DFT results

Within B1WC, GeSe2 (P3121) is found to have a unit cell volume of 233.2 Å³, a number of formula units Z of 3 and a volume per atom of 25.91 Å³.

Within DFT (PBEsol), trigonal ordered Ba0.5Ca0.5AgP (P-3m1) is found to have a unit cell volume of 134.5 Å³ and a number of atoms in the cell of 6.

monoclinic In6SbAs4P (Cm) was studied in DFT (r2SCAN), where its unit cell volume (24 atoms) equals 696.8 Å³.

rhombohedral Sc4Pt2Ag (R-3m) was studied in SevenNet-l3i5 (machine-learned potential), where its unit cell volume (hexagonal axes) equals 430.8 Å³, its number of formula units Z equals 3 and its volume per atom equals 20.52 Å³.

SrMgIn2O5 (Pnma) was studied in DFT (r2SCAN), where its unit cell volume (36 atoms) equals 446.8 Å³.

Within DFT (r2SCAN), GaAlO2 (Ima2) is found to have a unit cell volume (16 atoms) of 202.9 Å³.

rhombohedral B7NP6 (R3m) was studied in MACE-MPA-0 (machine-learned potential), where its unit cell volume (hexagonal axes, 42 atoms) equals 454.3 Å³.

orthorhombic Cu2Pt (Cmcm) was studied in AM05, where its unit cell volume equals 152.2 Å³ and its number of atoms in the cell equals 12.

Zr2Ti2Ag (Cmmm) was studied in SOGGA, where its unit cell volume (Z = 4) equals 374.0 Å³.

triclinic MnRuO3(SO4) (P-1) was studied in r2SCAN+U+rVV10, where its unit cell volume equals 923.2 Å³ and its number of formula units Z equals 8.

trigonal LiMnRuBr6 (P312) was studied in r2SCAN+U+rVV10, where its unit cell volume (9 atoms) equals 225.5 Å³.

tetragonal Rb2NaSbO4 (I-4) was studied in DFT (PBEsol), where its unit cell volume equals 314.9 Å³, its number of atoms in the cell equals 16 and its volume per atom equals 19.68 Å³.

PtAu5 (C2/m) was studied in PET-OMat-S (machine-learned potential), where its unit cell volume equals 209.9 Å³ and its number of formula units Z equals 2.

tetragonal Hf2GeSiO8 (I-4) was studied in DFT (PBE), where its unit cell volume equals 247.5 Å³ and its number of formula units Z equals 2.

Within SevenNet-l3i5 (machine-learned potential), orthorhombic ScAl3Si2O10 (Pnn2) is found to have a unit cell volume of 374.2 Å³ and a number of formula units Z of 2.

Within r2SCAN+U, orthorhombic SrZnNiO3 (Pmmn) is found to have a unit cell volume (Z = 4) of 290.4 Å³ and a volume per atom of 12.10 Å³.